First-principles data

Task: estimate the PBEsol result for MgLaCu2P2 (P-3m1).
Answer: cell volume V 102.1 Å³ and number of formula units Z 1

Q: What does MACE-MPA-0 (machine-learned potential) give for Mn3Sb (Cmcm)?
A: The volume of the conventional unit cell is 233.4 Å³ and the number of formula units Z is 4.

Task: estimate the PBE+D3 result for In2AsSb (P-4m2).
Answer: cell volume 259.9 Å³ and number of formula units Z 2

Task: estimate the PBEsol result for CoCuSn8 (C222).
Answer: unit cell volume 449.1 Å³ and number of atoms in the cell 20

Task: estimate the PET-OMat-S+D3(BJ) (machine-learned potential) result for ErSBr (Pmmn).
Answer: volume of the unit cell 169.1 Å³, number of atoms in the cell 6 and volume per atom 28.18 Å³

Q: What does PBE give for SrPd4Pt (Cmmm)?
A: The volume of the unit cell is 228.4 Å³ and the number of formula units Z is 2.

Task: estimate the r2SCAN result for CeCoIn5 (P4/mmm).
Answer: cell volume 161.2 Å³ and number of atoms in the cell 7

Q: What does r2SCAN+D3(BJ) give for BaSrAs4F16 (C2/m)?
A: The cell volume V (44 atoms) is 667.2 Å³.

Q: What does rVV10 give for Al4Ga2N3P3 (Cm)?
A: The unit-cell volume is 378.9 Å³, the number of atoms in the cell is 24 and the volume per atom is 15.79 Å³.

Task: estimate the r2SCAN result for NbAlB (Cmcm).
Answer: unit-cell volume (Z = 4) 151.6 Å³

Task: estimate the r2SCAN+rVV10 result for Cs2KAu3As2 (R-3m).
Answer: cell volume V (hexagonal axes, Z = 3) 757.2 Å³ and volume per atom 31.55 Å³

Q: What does r2SCAN+rVV10 give for K2ZnBr3Cl (P21/m)?
A: The volume of the conventional unit cell (14 atoms) is 431.1 Å³ and the volume per atom is 30.79 Å³.

Task: estimate the PBE+D3(BJ) result for BiSb3Se2Te4 (Cm).
Answer: conventional cell volume (Z = 2) 604.3 Å³

Q: What does r2SCAN+rVV10 give for CaGe4Se5 (P1)?
A: The cell volume is 238.7 Å³ and the number of atoms in the cell is 10.

Task: estimate the PBEsol result for Mg2Cd2TeSe3 (R3m).
Answer: volume of the conventional unit cell (hexagonal axes) 689.7 Å³ and number of formula units Z 3

Task: estimate the PBE result for Mg4SSeTe2 (P4mm).
Answer: unit-cell volume 186.2 Å³ and number of formula units Z 1